Simulation summary

## RbLiO [P4/nmm]
PET-OMAD-S (machine-learned potential) results
remark: doubtful: it relaxed to a cell whose proportions differ from the given one's by over 8%
second-order elastic constant C11: 67.38 GPa
second-order elastic constant C12: 1.51 GPa
second-order elastic constant C13: -0.23 GPa
second-order elastic constant C33: -0.43 GPa
second-order elastic constant C44: 0.05 GPa